Calculated properties

- La2Ti2O7 [#4]: r2SCAN meta-GGA shear elastic modulus 69.2 GPa, Young's modulus 179 GPa, lateral contraction ratio ν 0.29, density ρ 5.76 g cm⁻³, bulk modulus B 137 GPa, universal anisotropy index A^U 0.92 [experimental value: density 5.6 g/cm³]
- TaAg5 [#12]: r2SCAN meta-GGA incompressibility 126 GPa